{"formula": "Ba2Ti4O9F2", "sg": "C2/m, No. 12", "case": "chromium incorporated on the titanium sublattice, site 4i at 0.17 0 0.23, in the growth that favours it most", "xc": "r2SCAN with HSE06 band edges", "remark": "further charges may be stable", "E_form at the VBM (q = +2) [eV]": -2.67, "E_form at the VBM (q = +1) [eV]": -1.35, "E_form at the VBM (q = -1) [eV]": 2.91}